| Formula | Space group | System | Method | Remark | Result |
|---|---|---|---|---|---|
| As₂MgZn₂ | P3̄m1 | conduction-band electrons | r2SCAN with spin–orbit coupling | The undoped crystal's own electrons and holes change the coefficient by 10 μV/K or more up to 10¹⁸ per cm³ at 600 K and up to 10¹⁹ at 900 K, and the second set's often at heavier doping and lower temperature too. Those values hang on the gap, and on giving electrons and holes the same relaxation time. r2SCAN usually makes a gap too narrow. HSE06 gives these bands a gap of 0.58 eV | Seebeck coefficient at 600 K (doping 1e+18 per cm³) -390 μV/K; Seebeck coefficient at 600 K (doping 1e+19 per cm³) -338 μV/K; Seebeck coefficient at 600 K (doping 1e+20 per cm³) -160 μV/K; Seebeck coefficient at 600 K (doping 1e+21 per cm³) -58 μV/K |
| La2SiO5 | P21/c | electrons | r2SCAN with spin–orbit coupling | - | Seebeck coefficient at 600 K (doping 1e+18 per cm³) -743 μV/K; Seebeck coefficient at 600 K (doping 1e+19 per cm³) -545 μV/K; Seebeck coefficient at 600 K (doping 1e+20 per cm³) -350 μV/K; Seebeck coefficient at 600 K (doping 1e+21 per cm³) -168 μV/K |
| PS₂ScSe₂ | P1̄ | conduction-band electrons | r2SCAN with spin–orbit coupling | - | Seebeck coefficient at 600 K (doping 1e+18 per cm³) -627 μV/K; Seebeck coefficient at 600 K (doping 1e+19 per cm³) -429 μV/K; Seebeck coefficient at 600 K (doping 1e+20 per cm³) -233 μV/K; Seebeck coefficient at 600 K (doping 1e+21 per cm³) -64 μV/K |
| MgSc2HfS6 | R3 | holes | HSE06 with spin–orbit coupling | - | Seebeck coefficient at 600 K (doping 1e+18 per cm³) 602 μV/K; Seebeck coefficient at 600 K (doping 1e+19 per cm³) 406 μV/K; Seebeck coefficient at 600 K (doping 1e+20 per cm³) 228 μV/K; Seebeck coefficient at 600 K (doping 1e+21 per cm³) 105 μV/K |
| ZnO | P63mc | holes | r2SCAN with spin–orbit coupling | The undoped crystal's own electrons and holes change the coefficient by 10 μV/K or more up to 10¹⁸ per cm³ at 900 K, and the second set's often at heavier doping and lower temperature too. Those values hang on the gap, and on giving electrons and holes the same relaxation time. r2SCAN usually makes a gap too narrow | Seebeck coefficient at 600 K (doping 1e+18 per cm³) 741 μV/K; Seebeck coefficient at 600 K (doping 1e+19 per cm³) 543 μV/K; Seebeck coefficient at 600 K (doping 1e+20 per cm³) 347 μV/K; Seebeck coefficient at 600 K (doping 1e+21 per cm³) 166 μV/K |
| F₆GeZr | P2/c | holes | r2SCAN with spin–orbit coupling | - | Seebeck coefficient at 600 K (doping 1e+18 per cm³) 753 μV/K; Seebeck coefficient at 600 K (doping 1e+19 per cm³) 555 μV/K; Seebeck coefficient at 600 K (doping 1e+20 per cm³) 358 μV/K; Seebeck coefficient at 600 K (doping 1e+21 per cm³) 172 μV/K |
| Ag₃Se₂TaTe₂ | Cmm2 | holes | HSE06 with spin–orbit coupling | - | Seebeck coefficient at 600 K (doping 1e+18 per cm³) 511 μV/K; Seebeck coefficient at 600 K (doping 1e+19 per cm³) 317 μV/K; Seebeck coefficient at 600 K (doping 1e+20 per cm³) 154 μV/K; Seebeck coefficient at 600 K (doping 1e+21 per cm³) 81 μV/K |
| B₆F₂O₁₁Sr₃ | P2₁ | conduction-band electrons | r2SCAN with spin–orbit coupling | - | Seebeck coefficient at 600 K (doping 1e+18 per cm³) -522 μV/K; Seebeck coefficient at 600 K (doping 1e+19 per cm³) -325 μV/K; Seebeck coefficient at 600 K (doping 1e+20 per cm³) -146 μV/K |